A15 niobium-tin in Pm3̄n, no. 223, +1.6% uniaxial strain along [001]; r²SCAN+D3(BJ)-ATM; electronic density of states near the Fermi level (within about 0.2 eV) 1.202 states/eV per atom; strain energy Es 0.089 meV/atom; tension-positive uniaxial stress 1.450 GPa
α-NbPd₃, +3.6% shear strain between [110] and [001]; vdW-DF3-opt1; electronic density of states near the Fermi level (within about 0.2 eV) 0.481 states/eV per atom; average Fermi velocity 4.519 10⁵ m/s; strain energy Es 7.207 meV/atom; σ_shear 4.244 GPa
TiWO₃ in C2/m, no. 12, (100) surface, 15.6 Å film; SCAN+rVV10; electronic density of states near the Fermi level (within about 0.2 eV) 0.486 states/eV per atom
MoAlO₄ in Cmmm, no. 65; DFT (PBEsol); electronic density of states near the Fermi level (within about 0.2 eV) 0.234 states/eV per atom; isotropic shear modulus μ (Hill approximation) 139.1 GPa; Young's modulus E in the Hill approximation 350.8 GPa; ν_VRH 0.261; speed of sound (longitudinal, polycrystalline) 9.041 km/s; transverse wave speed cT in a polycrystalline solid 5.143 km/s
ZrSnTe₄ in P3m1, no. 156; rVV10; electronic density of states near the Fermi level (within about 0.2 eV) 0.433 states/eV per atom; isotropic shear modulus μ (Hill approximation) 8.38 GPa; Young's modulus E in the Hill approximation 22.83 GPa; elastic stiffness constant C11 57.33 GPa; elastic stiffness constant C12 28.04 GPa; elastic stiffness constant C13 16.25 GPa
A7 phosphorus; PBEsol+D3(BJ); electronic density of states near the Fermi level (within about 0.2 eV) 0.244 states/eV per atom; average Fermi velocity 9.685 10⁵ m/s
Sc₂HfAg in P4/mmm, no. 123; DFT (PBEsol) (remark: doubtful); electronic density of states near the Fermi level (within about 0.2 eV) 1.026 states/eV per atom; average Fermi velocity 2.808 10⁵ m/s
Ir₄CoAl₅ in P4/mmm, no. 123, -1.2% biaxial strain in the (001) plane; r2SCAN meta-GGA; electronic density of states near the Fermi level (within about 0.2 eV) 0.186 states/eV per atom; spin polarization near EF 42.10 %; strain energy Es 3.994 meV/atom; mean in-plane stress (negative in compression) -3.849 GPa
Mg₂La₂Au₂Si₃Ge in C2, no. 5; HISS; electronic density of states near the Fermi level (within about 0.2 eV) 0.256 states/eV per atom
Hf₃TaN₃ in R3m, no. 160; OFR2; electronic density of states near the Fermi level (within about 0.2 eV) 0.434 states/eV per atom
PdPt₂Sb₂ in R3̄m, no. 166, -2% uniaxial strain along [1-100]; r²SCAN-L; electronic density of states near the Fermi level (within about 0.2 eV) 0.380 states/eV per atom
LaGeAl in P6₃/mmc, no. 194; vdW-DF-cx (remark: doubtful); electronic density of states near the Fermi level (within about 0.2 eV) 0.258 states/eV per atom
FeRh2Pt in I-4m2; DFT-LDA; electronic density of states near the Fermi level (within about 0.2 eV) 1.309 states/eV per atom; average Fermi velocity 2.650 10⁵ m/s; spin polarization near EF -1.28 %; maximum local spin moment 2.850 μB
PtAlSi in F4̄3m, no. 216, on the lattice of PtGaSi; r2SCAN meta-GGA; electronic density of states near the Fermi level (within about 0.2 eV) 0.314 states/eV per atom; average Fermi velocity 9.711 10⁵ m/s; direction-averaged Drude plasma frequency 7.165 eV; ⟨ρλ⟩ (orientational average) 10.35 10⁻¹⁶ Ω m²
Ni5In2Sn in I4/mmm; TASK; electronic density of states near the Fermi level (within about 0.2 eV) 0.562 states/eV per atom
Cu₇Ge in Fm3̄m, no. 225, +1.5% shear strain between [110] and [001]; AM05; electronic density of states near the Fermi level (within about 0.2 eV) 0.264 states/eV per atom; strain energy Es 0.962 meV/atom; σ_shear 1.680 GPa
Ir₃CuAl₄ in P2/m, no. 10; DFT (PBEsol); electronic density of states near the Fermi level (within about 0.2 eV) 0.345 states/eV per atom
titanium diselenide in P6₃mc, no. 186, +0.8% biaxial strain in the (0001) plane; rev-vdW-DF2 (remark: doubtful: the average over energy may be far from the value at the Fermi level itself, and can even change the other way); electronic density of states near the Fermi level (within about 0.2 eV) 0.351 states/eV per atom
Nd₂Co₂Al in Immm, no. 71, at 20 GPa; r2SCAN meta-GGA; electronic density of states near the Fermi level (within about 0.2 eV) 0.886 states/eV per atom; spin polarization near EF 17.79 %; maximum local spin moment 2.796 μB
TiSiGe in Fdd2, no. 43, +3% uniaxial strain along [100]; DFT-LDA; electronic density of states near the Fermi level (within about 0.2 eV) 0.336 states/eV per atom; tension-positive uniaxial stress 7.125 GPa
Ti₂Cd in P6₃/mmc, no. 194; r²SCAN+SOC; electronic density of states near the Fermi level (within about 0.2 eV) 0.508 states/eV per atom; maximum local spin moment 1.090 μB; largest orbital moment magnitude on any atom 0.020 μB
Hf2Ti2In in Pmmm; DFT-LDA; electronic density of states near the Fermi level (within about 0.2 eV) 1.254 states/eV per atom
B2 ScZn; HSE06 hybrid DFT; electronic density of states near the Fermi level (within about 0.2 eV) 0.585 states/eV per atom
Y₂AuGe in Amm2, no. 38; DFT (PBEsol); electronic density of states near the Fermi level (within about 0.2 eV) 0.518 states/eV per atom; average Fermi velocity 3.304 10⁵ m/s
Ta₂Te₃ in C2/m, no. 12, +1% biaxial strain in the (001) plane; vdW-DF-cx; electronic density of states near the Fermi level (within about 0.2 eV) 0.362 states/eV per atom
RhPtAl₂ in Pmmm, no. 47; optB88-vdW; electronic density of states near the Fermi level (within about 0.2 eV) 0.303 states/eV per atom; average Fermi velocity 7.354 10⁵ m/s
SrCdAgSn₂ in I4̄m2, no. 119; WC; electronic density of states near the Fermi level (within about 0.2 eV) 0.218 states/eV per atom
ReFeCoGe in F-43m; DFT-LDA; electronic density of states near the Fermi level (within about 0.2 eV) 1.373 states/eV per atom; average Fermi velocity 1.921 10⁵ m/s; spin polarization near EF -14.49 %; maximum local spin moment 1.260 μB
Ti2WAl2 in C2/m, at 10 GPa; DFT (PBEsol); electronic density of states near the Fermi level (within about 0.2 eV) 0.660 states/eV per atom
TaAl₅ in Cm, no. 8; LDA (VWN); electronic density of states near the Fermi level (within about 0.2 eV) 0.377 states/eV per atom
Hf₄ZrN₄ in I4/m, no. 87; r²SCAN-L; electronic density of states near the Fermi level (within about 0.2 eV) 0.422 states/eV per atom
Ca2HgNSb in P4/mmm; HSE12; electronic density of states near the Fermi level (within about 0.2 eV) 0.143 states/eV per atom; isotropic shear modulus μ (Hill approximation) 38.78 GPa; Young's modulus E in the Hill approximation 97.47 GPa; elastic stiffness constant C11 116.6 GPa; elastic stiffness constant C12 24.80 GPa; elastic stiffness constant C13 52.95 GPa